DFT-r2SCAN run on WRe3CoIr3 (P-6m2) finished: calculated density = 20.26 g/cc, cohesive energy per atom = 7.19 eV per atom, DOS at E_F = 0.562 per eV per atom
DFT-r2SCAN run on K3DyV2O8 (P-3m1) finished: calculated density = 3.71 g/cc
r2SCAN+rVV10 run on a-As21Ge18Se61 (remark: a learned potential made the glass) finished: mass density (ρ) = 4.280 g/cc, modulus of elasticity in tension = 15.511 GPa, mean number of nearest neighbours = 2.563, bond length averaged over all bonds = 2.404 Å, formation energy = -0.126 eV per atom
DFT-r2SCAN run on Sc2RuSi2 (P4/mbm) finished: calculated density = 4.98 g/cc
r2SCAN+rVV10 run on amorphous 54HfO2-46TiO2 (mol%) (remark: a learned potential made the glass) finished: mass density (ρ) = 7.07 g/cc
r2SCAN+rVV10 run on a-Ge20Te58S22 (remark: a learned potential made the glass) finished: mass density (ρ) = 4.80 g/cc
r2SCAN+rVV10 run on CaPb2Cl6 (P42/mnm) finished: calculated density = 3.94 g/cc
r2SCAN+rVV10 run on ZrCl4 (P21212) finished: calculated density = 2.98 g/cc, energy relative to competing phases = 36 meV atom⁻¹, cohesive energy per atom = 4.37 eV per atom [experiment: ZrCl4 (P2/c): density 2.8 g/cm³ (298 K), cohesive energy 4.28 eV per atom (heats of formation)]
DFT-r2SCAN run on Cu2In2B (Immm) finished: calculated density = 8.022 g/cc, mean nearest-neighbour distance = 2.411 Å, length of lattice vector a = 3.659 Å, b lattice parameter = 4.930 Å, lattice parameter c = 8.437 Å, average Cu-site bond length (2 nearest neighbors) = 2.173 Å
DFT-r2SCAN run on Ba2CdTeO6 (Fm-3m) finished: calculated density = 6.91 g/cc, energy relative to competing phases = -67 meV atom⁻¹, cohesive energy per atom = 4.62 eV per atom
DFT-r2SCAN run on CePt8 (R32) finished: calculated density = 18.28 g/cc, energy relative to competing phases = 58 meV atom⁻¹, cohesive energy per atom = 5.96 eV per atom, DOS at E_F = 0.89 per eV per atom
r2SCAN+rVV10 run on NiP2Se7 (C2/m) finished: calculated density = 4.51 g/cc, energy relative to competing phases = 33 meV atom⁻¹, cohesive energy per atom = 3.22 eV per atom